Calculated properties

Task: estimate the LDA result for Al1 As2 Ga2 Sb1 (I$\bar{4}$m2, No. 119).
Answer: unit cell volume (Z = 2) 292.1 Å³

Task: estimate the HSE06 result for Co1 Cu6 (R$\bar{3}$, No. 148).
Answer: unit-cell volume (hexagonal axes, 21 atoms) 254.3 Å³

Q: What does PBEsol give for triclinic CaGe$_2$O$_5$?
A: The cell volume (16 atoms) is 182.1 Å³.

Task: estimate the r2SCAN+rVV10 result for As2 Au2 Ca1 Sr1 (Pmma, No. 51).
Answer: conventional cell volume (12 atoms) 278.4 Å³ and volume per atom 23.20 Å³